Calculated properties

Cs2Li2NpTe4 in C2/m by r2SCAN+rVV10 -> energy above the convex hull 0.0 meV/atom, cohesive energy 3.48 eV atom⁻¹, mass density 5.37 g/cm3, spin-orbit-corrected formation energy per atom -1.280 eV atom⁻¹
cubic CuFePt6 in Fm-3m, no. 225 by r2SCAN (remark: metallic, and in good metals electrons carry most of the heat) -> bulk-to-shear modulus ratio 2.90, longitudinal sound velocity 4.42 km s⁻¹, transverse elastic wave velocity vt 2.15 km s⁻¹, Debye sound velocity vD 2.41 km s⁻¹, TD 294 K, lower limit of lattice thermal conductivity 0.81 W m-1 K-1
SrBPO5 in P3121 by r2SCAN -> shear elastic modulus 60 GPa, E 149 GPa
Cr(110) on Y2SiO5(001) (X2 oxyorthosilicate structure) by r2SCAN+rVV10 (remark: this method failed a lab check: a work of adhesion's change between two substrates) -> ideal work of separation 1.39 J/m^2, adhesion work (no more than twice the surface energy of the metal) 1.39 J/m^2, contact angle θ 124 °
HgCr2(P2O7)2 in P-1 by r2SCAN+U -> magnetic moment 0.00 μB/atom
rhombohedral CoO6Sc2Ti in R3, no. 146, evaluated at temperature T = 600 K by r2SCAN+U -> cutoff frequency for 50% of the phonon heat transport 79 cm^-1, cutoff frequency for 90% of the phonon heat transport 205 cm^-1
orthorhombic Cu3PS2Se2 in Pmn21, no. 31 by r2SCAN -> electron m* (∥ a) 0.27 mₑ, electron effective mass along c 0.39 mₑ, b-axis electron effective mass 0.39 mₑ
rhombohedral Pt3Ru2 in R-3m, no. 166 by r2SCAN -> C11 527 GPa, C12 209 GPa, C13 174 GPa, C33 446 GPa, C44 61.1 GPa, C14 -14.8 GPa
Mn0.5Ga0.5Ni in Pm-3m, no. 221, statistically disordered mixed crystal by r2SCAN (remark: The cell didn't keep the structure that is given, since it was strained by 7%, so its values are those of a distorted form) -> mean atomic volume 12.1 Å^3/atom
monoclinic AsBa2Pd6Zn in C2/m, no. 12 by r2SCAN -> real part of the dielectric function at 633 nm 5.8, imaginary relative permittivity (2nk) at 633 nm 18
tetragonal AgCuGa2Se4 in I-4, no. 82 by r2SCAN with spin–orbit coupling (remark: The undoped crystal's own electrons and holes change the coefficient by 10 μV/K or more up to 10¹⁸ per cm³ at 600 K and up to 10¹⁹ at 900 K, and the second set's often at heavier doping and lower temperature too. Those values, of which some even have their sign reversed, hang on the gap, and on giving electrons and holes the same relaxation time. r2SCAN usually makes a gap too narrow. HSE06 gives these bands a gap of 1.28 eV) -> S (undoped, 300 K) -698 uV/K, S (undoped, 600 K) -366 uV/K, S (undoped, 900 K) -247 uV/K
rhombohedral Cu3GaNiZr in R3m, no. 160 by r2SCAN+rVV10 -> mean atomic volume 13.3 Å^3/atom
monoclinic ordered Cd0.5Zn0.5Se in Cm, no. 8, selenium self-interstitial (Se_i) by HSE06 -> transition level ε(2+/+) measured from the VBM 0.05 eV, transition level ε(2+/+) measured down from the CBM 1.79 eV, transition level ε(+/0) measured from the VBM 0.33 eV, transition level ε(+/0) measured down from the CBM 1.51 eV
monoclinic AgCdI3 in C2/m, no. 12 by SevenNet-0+D3(BJ) (machine-learned potential) -> mean atomic volume 34.3 Å^3/atom
tetragonal Cu2GaSi in P4/mmm, no. 123 by SCAN+rVV10 (remark: doubtful) -> average band velocity magnitude at EF 9.154 10⁵ m/s
Fr4FeGa3S8 in P1 by r2SCAN+rVV10 -> nearest-neighbour Fe–S distance 2.28 Å, nearest-neighbour Ga–S distance 2.28 Å, nearest-neighbour Fr–S distance 3.68 Å